Crystal, Symmetry, Functional, Result
Li5Cl3Br2, R-3m, PET-MAD-S 1.6+D3(BJ) (machine-learned potential), "unit cell volume (hexagonal axes, 30 atoms) 531.1 Å³"
cubic Cr3PdN, Pm-3m, OFR2, cell volume V 57.85 Å³; number of atoms in the cell 5